Computed values

[r2SCAN+rVV10] Cl4PuSe2 (P-1, triclinic): partial DOS of Pu 6d states at EF per eV and Pu atom = 0.034, partial DOS of Pu 5f states at EF per eV and Pu atom = 3.77, partial DOS of Se 4p states at EF per eV and Se atom = 0.72, partial DOS of Cl 3p states at EF per eV and Cl atom = 0.072
[DFT-r2SCAN] AgPt3 (Cmmm, orthorhombic): partial DOS of Pt 5d states at EF per eV and Pt atom = 0.96, partial DOS of Ag 4d states at EF per eV and Ag atom = 0.068
[DFT-r2SCAN] Ag2Mg3Sc2 (C2/m, monoclinic): partial DOS of Sc 3d states at EF per eV and Sc atom = 1.34, partial DOS of Ag 4d states at EF per eV and Ag atom = 0.045
[DFT-r2SCAN] Mg6Zn5 (C2/m, monoclinic): partial DOS of Zn 3d states at EF per eV and Zn atom = 0.004
[DFT-r2SCAN] Cu3Ge2Pd4 (C2/m, monoclinic): partial DOS of Pd 4d states at EF per eV and Pd atom = 0.20, partial DOS of Cu 3d states at EF per eV and Cu atom = 0.11, partial DOS of Ge 4s states at EF per eV and Ge atom = 0.084, partial DOS of Ge 4p states at EF per eV and Ge atom = 0.35
[DFT-r2SCAN] Ba2Ga4InPt3 (P-4m2, tetragonal): partial DOS of Ba 5d states at EF per eV and Ba atom = 0.62, partial DOS of Pt 5d states at EF per eV and Pt atom = 0.32, partial DOS of In 5s states at EF per eV and In atom = 0.043, partial DOS of In 5p states at EF per eV and In atom = 0.28, partial DOS of Ga 4s states at EF per eV and Ga atom = 0.050, partial DOS of Ga 4p states at EF per eV and Ga atom = 0.66
[DFT-r2SCAN] WNiPt6 (I4/mmm): partial DOS of W 5d states at EF per eV and W atom = 0.67, partial DOS of Ni 3d states at EF per eV and Ni atom = 0.68, partial DOS of Pt 5d states at EF per eV and Pt atom = 0.55
[DFT-r2SCAN] Ca2Mg3Pt2 (C2/m, monoclinic): partial DOS of Ca 3d states at EF per eV and Ca atom = 0.45, partial DOS of Pt 5d states at EF per eV and Pt atom = 0.14
[DFT-r2SCAN] Y2CrGaC (P4/mmm): partial DOS of Y 4d states at EF per eV and Y atom = 0.59, partial DOS of Cr 3d states at EF per eV and Cr atom = 0.47, partial DOS of Ga 4s states at EF per eV and Ga atom = 0.019, partial DOS of Ga 4p states at EF per eV and Ga atom = 0.35, partial DOS of C 2p states at EF per eV and C atom = 0.12
[DFT-r2SCAN] ZrPdPtZn (I-4m2): partial DOS of Zr 4d states at EF per eV and Zr atom = 0.37, partial DOS of Pd 4d states at EF per eV and Pd atom = 0.24, partial DOS of Pt 5d states at EF per eV and Pt atom = 0.14, partial DOS of Zn 3d states at EF per eV and Zn atom = 0.005
[DFT-r2SCAN] AgBaMg2 (Cmcm, orthorhombic): partial DOS of Ba 5d states at EF per eV and Ba atom = 0.97, partial DOS of Ag 4d states at EF per eV and Ag atom = 0.027
[DFT-r2SCAN] AlPdY4Zn2 (R-3m, rhombohedral): partial DOS of Y 4d states at EF per eV and Y atom = 0.76, partial DOS of Pd 4d states at EF per eV and Pd atom = 0.17, partial DOS of Zn 3d states at EF per eV and Zn atom = 0.012, partial DOS of Al 3p states at EF per eV and Al atom = 0.33
[DFT-r2SCAN] BiZr2 (C2/m, monoclinic): partial DOS of Zr 4d states at EF per eV and Zr atom = 0.61, partial DOS of Bi 6s states at EF per eV and Bi atom = 0.012, partial DOS of Bi 6p states at EF per eV and Bi atom = 0.062
[DFT-r2SCAN] OSc2YZn (P4/mmm, tetragonal): partial DOS of Y 4d states at EF per eV and Y atom = 0.54, partial DOS of Sc 3d states at EF per eV and Sc atom = 0.74, partial DOS of Zn 3d states at EF per eV and Zn atom = 0.014, partial DOS of O 2p states at EF per eV and O atom = 0.018
[DFT-r2SCAN] In3Ir2SnSr2 (Cm, monoclinic): partial DOS of Sr 4d states at EF per eV and Sr atom = 0.30, partial DOS of Ir 5d states at EF per eV and Ir atom = 0.48, partial DOS of In 5s states at EF per eV and In atom = 0.049, partial DOS of In 5p states at EF per eV and In atom = 0.39, partial DOS of Sn 5s states at EF per eV and Sn atom = 0.037, partial DOS of Sn 5p states at EF per eV and Sn atom = 0.40
[DFT-r2SCAN] TiMn2Co5 (I4/mmm): partial DOS of Ti 3d states at EF per eV and Ti atom = 0.54, partial DOS of Mn 3d states at EF per eV and Mn atom = 0.29, partial DOS of Co 3d states at EF per eV and Co atom = 0.58
[DFT-r2SCAN] Ba4CeRh3O12 (C2/m): partial DOS of Ba 5d states at EF per eV and Ba atom = 0.041, partial DOS of Ce 5d states at EF per eV and Ce atom = 0.014, partial DOS of Ce 4f states at EF per eV and Ce atom = 0.098, partial DOS of Rh 4d states at EF per eV and Rh atom = 0.97, partial DOS of O 2p states at EF per eV and O atom = 0.25
[r2SCAN+rVV10] AgAuBi2Sr2 (P-6m2, hexagonal): partial DOS of Sr 4d states at EF per eV and Sr atom = 0.017, partial DOS of Ag 4d states at EF per eV and Ag atom = 0.006, partial DOS of Au 5d states at EF per eV and Au atom = 0.016, partial DOS of Bi 6s states at EF per eV and Bi atom = 0.006, partial DOS of Bi 6p states at EF per eV and Bi atom = 0.054
[r2SCAN+U] BaCo2O5Y (P1, triclinic): partial DOS of Ba 5d states at EF per eV and Ba atom = 0.001, partial DOS of Y 4d states at EF per eV and Y atom = 0.004, partial DOS of Co 3d states at EF per eV and Co atom = 0.10, partial DOS of O 2p states at EF per eV and O atom = 0.071
[DFT-r2SCAN] Cr2GeN (R-3m, rhombohedral): partial DOS of Cr 3d states at EF per eV and Cr atom = 0.75, partial DOS of Ge 4s states at EF per eV and Ge atom = 0.046, partial DOS of Ge 4p states at EF per eV and Ge atom = 0.22, partial DOS of N 2p states at EF per eV and N atom = 0.097
[DFT-r2SCAN] MgNi6P4 (P-6m2, hexagonal): partial DOS of Ni 3d states at EF per eV and Ni atom = 0.55, partial DOS of P 3p states at EF per eV and P atom = 0.34
[DFT-r2SCAN] LaYIr4Si4 (P4/mmm): partial DOS of La 5d states at EF per eV and La atom = 0.53, partial DOS of La 4f states at EF per eV and La atom = 0.086, partial DOS of Y 4d states at EF per eV and Y atom = 0.55, partial DOS of Ir 5d states at EF per eV and Ir atom = 0.27, partial DOS of Si 3p states at EF per eV and Si atom = 0.18
[DFT-r2SCAN] Ca2Pd7GaP3 (I-4m2): partial DOS of Ca 3d states at EF per eV and Ca atom = 0.19, partial DOS of Pd 4d states at EF per eV and Pd atom = 0.35, partial DOS of Ga 4s states at EF per eV and Ga atom = 0.039, partial DOS of Ga 4p states at EF per eV and Ga atom = 0.40, partial DOS of P 3p states at EF per eV and P atom = 0.49
[DFT-r2SCAN] Ba2SrGa2Sn2 (Immm): partial DOS of Ba 5d states at EF per eV and Ba atom = 0.41, partial DOS of Sr 4d states at EF per eV and Sr atom = 0.36, partial DOS of Ga 4s states at EF per eV and Ga atom = 0.036, partial DOS of Ga 4p states at EF per eV and Ga atom = 0.19, partial DOS of Sn 5s states at EF per eV and Sn atom = 0.004, partial DOS of Sn 5p states at EF per eV and Sn atom = 0.12
[DFT-r2SCAN] C2Hf4SSe (P-6m2, hexagonal): partial DOS of Hf 5d states at EF per eV and Hf atom = 0.24, partial DOS of C 2p states at EF per eV and C atom = 0.026, partial DOS of Se 4p states at EF per eV and Se atom = 0.023, partial DOS of S 3p states at EF per eV and S atom = 0.020
[DFT-r2SCAN] Ga3Ge2RuScY2 (Amm2, orthorhombic): partial DOS of Y 4d states at EF per eV and Y atom = 0.38, partial DOS of Sc 3d states at EF per eV and Sc atom = 0.46, partial DOS of Ru 4d states at EF per eV and Ru atom = 0.25, partial DOS of Ga 4s states at EF per eV and Ga atom = 0.023, partial DOS of Ga 4p states at EF per eV and Ga atom = 0.14, partial DOS of Ge 4s states at EF per eV and Ge atom = 0.005
[DFT-r2SCAN] Ir2RhZr4 (R-3m, rhombohedral): partial DOS of Zr 4d states at EF per eV and Zr atom = 0.76, partial DOS of Rh 4d states at EF per eV and Rh atom = 0.79, partial DOS of Ir 5d states at EF per eV and Ir atom = 0.27
[DFT-r2SCAN] Ca2GaSn4 (I4/mmm, tetragonal): partial DOS of Ca 3d states at EF per eV and Ca atom = 0.36, partial DOS of Ga 4s states at EF per eV and Ga atom = 0.23, partial DOS of Ga 4p states at EF per eV and Ga atom = 0.097, partial DOS of Sn 5s states at EF per eV and Sn atom = 0.045, partial DOS of Sn 5p states at EF per eV and Sn atom = 0.56
[DFT-r2SCAN] TiIr2Al3 (Pmc21): partial DOS of Ti 3d states at EF per eV and Ti atom = 0.40, partial DOS of Ir 5d states at EF per eV and Ir atom = 0.14, partial DOS of Al 3p states at EF per eV and Al atom = 0.13
[DFT-r2SCAN] Ag2La5Pd5 (C2/m, monoclinic): partial DOS of La 5d states at EF per eV and La atom = 0.86, partial DOS of La 4f states at EF per eV and La atom = 0.090, partial DOS of Pd 4d states at EF per eV and Pd atom = 0.11, partial DOS of Ag 4d states at EF per eV and Ag atom = 0.040
[DFT-r2SCAN] InO6Sr2Te (P21/c, monoclinic): partial DOS of Sr 4d states at EF per eV and Sr atom = 0.013, partial DOS of In 5s states at EF per eV and In atom = 0.059, partial DOS of In 5p states at EF per eV and In atom = 0.079, partial DOS of Te 5s states at EF per eV and Te atom = 0.40, partial DOS of Te 5p states at EF per eV and Te atom = 0.012, partial DOS of O 2p states at EF per eV and O atom = 0.12
[DFT-r2SCAN] BaAg3Si (I4mm): partial DOS of Ba 5d states at EF per eV and Ba atom = 0.48, partial DOS of Ag 4d states at EF per eV and Ag atom = 0.050, partial DOS of Si 3p states at EF per eV and Si atom = 0.46